Compound & Space group & Functional & Result \\
\hline
Si4SrThZn4 & P4/mmm, #123 & r²SCAN+rVV10 & volume of the unit cell 183.7 Å³; number of formula units Z 1 \\
MgSnSeTe & P-6m2 & rev-vdW-DF2 & volume of the unit cell (8 atoms) 286.4 Å³ \\
Li2MgPb & Fm-3m, #225 & DFT-PBEsol & conventional cell volume 305.5 Å³; number of formula units Z 4 \\
AgMo3 & R-3m, #166 & EAM (force field) & cell volume V (hexagonal axes, 12 atoms) 196.3 Å³ \\
Lu3S6Sb & R3, #146 & r²SCAN+rVV10 & volume of the unit cell (hexagonal axes) 714.6 Å³; number of formula units Z 3 \\
rock-salt BrCu & - & DFT (r2SCAN) & cell volume (8 atoms) 153.4 Å³ \\
LaNaO6Zr2 & Fm-3m, #225 & DFT (LDA) & unit cell volume (40 atoms) 534.0 Å³ \\
ordered In0.5Ga0.5S & R3m, #160 & r²SCAN+D3(BJ) & cell volume (hexagonal axes, 12 atoms) 286.2 Å³ \\